| compound | symmetry | case | functional | density of states within about 0.2 eV of the Fermi level [states/eV per atom] | mean Fermi velocity [10⁵ m/s] |
|---|---|---|---|---|---|
| B2 AgSc | Pm-3m, no. 221 | at 5 gigapascals | revPBE | 0.822 | 4.480 |